- monoclinic Cu3Pd2Sc4 (space group C2/m): r2SCAN unscreened Drude plasma energy 3.81 eV, minimum unscreened ħω_p over polarizations 3.60 eV, ħω of the lowest plasmon 12.17 eV, plasmonic quality factor −ε1/ε2 at 633 nm 0.39, percentage of solar radiation absorbed by an opaque slab 43 %, visible light transmission (VLT) through a 10 nm film 43 %
- tetragonal Y2SbO2 (space group I4/mmm): r2SCAN unscreened Drude plasma energy 4.77 eV, minimum unscreened ħω_p over polarizations 0.31 eV, ħω of the lowest plasmon 2.30 eV, transparency bandwidth above the plasmon resonance 0.62 eV, percentage of solar radiation absorbed by an opaque slab 46 %
- tetragonal Al6GaAg (space group P4/mmm): r2SCAN unscreened Drude plasma energy 10.08 eV, minimum unscreened ħω_p over polarizations 9.43 eV, ħω of the lowest plasmon 15.13 eV, plasmonic quality factor −ε1/ε2 at 633 nm 2.6, percentage of solar radiation absorbed by an opaque slab 9 %, visible light transmission (VLT) through a 10 nm film 11 %
- hexagonal PdV2C (space group P63/mmc): r2SCAN unscreened Drude plasma energy 4.36 eV, minimum unscreened ħω_p over polarizations 3.47 eV, ħω of the lowest plasmon 11.55 eV, plasmonic quality factor −ε1/ε2 at 633 nm 0.27, percentage of solar radiation absorbed by an opaque slab 37 %, visible light transmission (VLT) through a 10 nm film 18 %
- Sr2Au15Sn2 (space group R-3m): r2SCAN unscreened Drude plasma energy 4.20 eV, minimum unscreened ħω_p over polarizations 3.57 eV, plasmonic quality factor −ε1/ε2 at 633 nm 0.72, percentage of solar radiation absorbed by an opaque slab 32 %, visible light transmission (VLT) through a 10 nm film 34 %, width of the hyperbolic region 0.00 eV
- tetragonal Al5Sc4Ba (space group P4/mmm): r2SCAN unscreened Drude plasma energy 3.23 eV, minimum unscreened ħω_p over polarizations 1.61 eV, ħω of the lowest plasmon 12.46 eV, plasmonic quality factor −ε1/ε2 at 633 nm 0.13, percentage of solar radiation absorbed by an opaque slab 43 %, visible light transmission (VLT) through a 10 nm film 21 %
- tetragonal PtNi2Si (space group I4/mcm): r2SCAN unscreened Drude plasma energy 2.59 eV, minimum unscreened ħω_p over polarizations 2.04 eV, ħω of the lowest plasmon 18.61 eV, plasmonic quality factor −ε1/ε2 at 633 nm 0.07, percentage of solar radiation absorbed by an opaque slab 40 %, visible light transmission (VLT) through a 10 nm film 18 %
- V2AlC MAX phase (space group P63/mmc): r2SCAN unscreened Drude plasma energy 4.07 eV, minimum unscreened ħω_p over polarizations 2.21 eV, ħω of the lowest plasmon 13.40 eV, percentage of solar radiation absorbed by an opaque slab 49 %, visible light transmission (VLT) through a 10 nm film 26 %, width of the hyperbolic region 0.00 eV
- tetragonal Pd2Rh5Fe (space group I4/mmm): r2SCAN unscreened Drude plasma energy 5.31 eV, minimum unscreened ħω_p over polarizations 4.31 eV, ħω of the lowest plasmon 8.69 eV, plasmonic quality factor −ε1/ε2 at 633 nm 0.88, percentage of solar radiation absorbed by an opaque slab 21 %, visible light transmission (VLT) through a 10 nm film 12 %
- CaNiGe2Si (space group I4mm): r2SCAN unscreened Drude plasma energy 5.16 eV, minimum unscreened ħω_p over polarizations 4.50 eV, ħω of the lowest plasmon 15.70 eV, percentage of solar radiation absorbed by an opaque slab 40 %, visible light transmission (VLT) through a 10 nm film 22 %, width of the hyperbolic region 0.00 eV
- tetragonal SnNi2Hf2 (space group P4/mbm): r2SCAN unscreened Drude plasma energy 3.91 eV, minimum unscreened ħω_p over polarizations 2.43 eV, ħω of the lowest plasmon 16.76 eV, percentage of solar radiation absorbed by an opaque slab 42 %, visible light transmission (VLT) through a 10 nm film 19 %, width of the hyperbolic region 0.19 eV
- hexagonal In2Sr (space group P63/mmc): r2SCAN unscreened Drude plasma energy 1.64 eV, minimum unscreened ħω_p over polarizations 1.16 eV, ħω of the lowest plasmon 10.92 eV, plasmonic quality factor −ε1/ε2 at 633 nm 0.27, percentage of solar radiation absorbed by an opaque slab 40 %, visible light transmission (VLT) through a 10 nm film 14 %
- cubic AgRhMg2 (space group Fm-3m): r2SCAN unscreened Drude plasma energy 6.69 eV, ħω of the lowest plasmon 10.97 eV, plasmonic quality factor −ε1/ε2 at 633 nm 0.95, percentage of solar radiation absorbed by an opaque slab 30 %, visible light transmission (VLT) through a 10 nm film 41 %, mean interband ε″ (800–2500 nm) 20
- orthorhombic Al2CoLa5 (space group Pbam): r2SCAN unscreened Drude plasma energy 2.09 eV, minimum unscreened ħω_p over polarizations 1.78 eV, ħω of the lowest plasmon 11.77 eV, plasmonic quality factor −ε1/ε2 at 633 nm 0.11, percentage of solar radiation absorbed by an opaque slab 40 %, visible light transmission (VLT) through a 10 nm film 21 %
- orthorhombic Ga2Sr3GeSi (space group Imm2): r2SCAN unscreened Drude plasma energy 2.46 eV, minimum unscreened ħω_p over polarizations 0.99 eV, ħω of the lowest plasmon 0.72 eV, interband absorption onset energy 0.50 eV, transparency bandwidth above the plasmon resonance 0.00 eV, percentage of solar radiation absorbed by an opaque slab 59 %
- cubic Fe4MoTa (space group F-43m): r2SCAN unscreened Drude plasma energy 3.10 eV, ħω of the lowest plasmon 9.78 eV, percentage of solar radiation absorbed by an opaque slab 38 %, visible light transmission (VLT) through a 10 nm film 14 %, mean interband ε″ (800–2500 nm) 62
- orthorhombic Au5Ca6 (space group Immm): r2SCAN unscreened Drude plasma energy 3.90 eV, minimum unscreened ħω_p over polarizations 3.25 eV, ħω of the lowest plasmon 10.64 eV, plasmonic quality factor −ε1/ε2 at 633 nm 2.8, percentage of solar radiation absorbed by an opaque slab 29 %, visible light transmission (VLT) through a 10 nm film 68 %
- tetragonal Ru2NiScC (space group P4/mmm): r2SCAN unscreened Drude plasma energy 3.07 eV, minimum unscreened ħω_p over polarizations 1.84 eV, ħω of the lowest plasmon 14.03 eV, percentage of solar radiation absorbed by an opaque slab 47 %, visible light transmission (VLT) through a 10 nm film 23 %, width of the hyperbolic region 0.00 eV
- Y2IrSi (space group Amm2): r2SCAN unscreened Drude plasma energy 3.14 eV, minimum unscreened ħω_p over polarizations 1.90 eV, ħω of the lowest plasmon 15.09 eV, plasmonic quality factor −ε1/ε2 at 633 nm 0.21, percentage of solar radiation absorbed by an opaque slab 42 %, visible light transmission (VLT) through a 10 nm film 26 %
- orthorhombic Ni5ScP2 (space group Immm): r2SCAN unscreened Drude plasma energy 3.22 eV, minimum unscreened ħω_p over polarizations 2.94 eV, ħω of the lowest plasmon 19.71 eV, plasmonic quality factor −ε1/ε2 at 633 nm 0.22, percentage of solar radiation absorbed by an opaque slab 44 %, visible light transmission (VLT) through a 10 nm film 31 %
- tetragonal GaCu2Pt5Y2 (space group P4/mbm): r2SCAN unscreened Drude plasma energy 3.19 eV, minimum unscreened ħω_p over polarizations 2.28 eV, ħω of the lowest plasmon 13.01 eV, plasmonic quality factor −ε1/ε2 at 633 nm 0.08, percentage of solar radiation absorbed by an opaque slab 38 %, visible light transmission (VLT) through a 10 nm film 20 %
- tetragonal Zn8Pd (space group I4/mmm): r2SCAN unscreened Drude plasma energy 7.96 eV, minimum unscreened ħω_p over polarizations 7.49 eV, ħω of the lowest plasmon 12.30 eV, plasmonic quality factor −ε1/ε2 at 633 nm 1.0, percentage of solar radiation absorbed by an opaque slab 22 %, visible light transmission (VLT) through a 10 nm film 17 %
- cubic SnIrFeHf (space group F-43m): r2SCAN unscreened Drude plasma energy 3.02 eV, ħω of the lowest plasmon 19.56 eV, percentage of solar radiation absorbed by an opaque slab 53 %, visible light transmission (VLT) through a 10 nm film 33 %, mean interband ε″ (800–2500 nm) 24
- Ba2LaZn6 (space group P6/mmm): r2SCAN unscreened Drude plasma energy 3.56 eV, minimum unscreened ħω_p over polarizations 3.48 eV, ħω of the lowest plasmon 10.51 eV, plasmonic quality factor −ε1/ε2 at 633 nm 1.0, percentage of solar radiation absorbed by an opaque slab 34 %, visible light transmission (VLT) through a 10 nm film 48 %
- orthorhombic TaZrMg (space group Cmme): r2SCAN unscreened Drude plasma energy 4.17 eV, minimum unscreened ħω_p over polarizations 2.43 eV, ħω of the lowest plasmon 17.64 eV, plasmonic quality factor −ε1/ε2 at 633 nm 0.53, percentage of solar radiation absorbed by an opaque slab 32 %, visible light transmission (VLT) through a 10 nm film 23 %
- La2Cu5Al12 (space group R-3m): r2SCAN unscreened Drude plasma energy 3.77 eV, minimum unscreened ħω_p over polarizations 3.45 eV, ħω of the lowest plasmon 14.65 eV, plasmonic quality factor −ε1/ε2 at 633 nm 0.59, percentage of solar radiation absorbed by an opaque slab 29 %, visible light transmission (VLT) through a 10 nm film 16 %
- YMg4Pd (space group Pmma): r2SCAN unscreened Drude plasma energy 3.92 eV, minimum unscreened ħω_p over polarizations 2.91 eV, ħω of the lowest plasmon 11.13 eV, plasmonic quality factor −ε1/ε2 at 633 nm 0.67, percentage of solar radiation absorbed by an opaque slab 31 %, visible light transmission (VLT) through a 10 nm film 28 %
- Ca2Pt2Sb (space group C2/c): r2SCAN unscreened Drude plasma energy 3.06 eV, minimum unscreened ħω_p over polarizations 1.91 eV, ħω of the lowest plasmon 11.95 eV, percentage of solar radiation absorbed by an opaque slab 51 %, visible light transmission (VLT) through a 10 nm film 31 %, width of the hyperbolic region 0.09 eV
- monoclinic IrNiTe4 (space group P2/m): r2SCAN+rVV10 unscreened Drude plasma energy 3.69 eV, minimum unscreened ħω_p over polarizations 2.64 eV, ħω of the lowest plasmon 19.21 eV, plasmonic quality factor −ε1/ε2 at 633 nm 0.17, percentage of solar radiation absorbed by an opaque slab 43 %, visible light transmission (VLT) through a 10 nm film 26 %
- Ni2AgZn9 (space group P4/mmm): r2SCAN unscreened Drude plasma energy 7.69 eV, minimum unscreened ħω_p over polarizations 7.31 eV, ħω of the lowest plasmon 12.57 eV, plasmonic quality factor −ε1/ε2 at 633 nm 0.49, percentage of solar radiation absorbed by an opaque slab 28 %, visible light transmission (VLT) through a 10 nm film 23 %
- orthorhombic Ti3PO (space group Cmcm): r2SCAN unscreened Drude plasma energy 3.36 eV, minimum unscreened ħω_p over polarizations 2.36 eV, ħω of the lowest plasmon 7.09 eV, plasmonic quality factor −ε1/ε2 at 633 nm 0.04, percentage of solar radiation absorbed by an opaque slab 41 %, visible light transmission (VLT) through a 10 nm film 21 %
- orthorhombic Ni3FeP2 (space group Ibam): r2SCAN unscreened Drude plasma energy 2.36 eV, minimum unscreened ħω_p over polarizations 2.06 eV, ħω of the lowest plasmon 21.23 eV, percentage of solar radiation absorbed by an opaque slab 45 %, visible light transmission (VLT) through a 10 nm film 25 %, width of the hyperbolic region 0.00 eV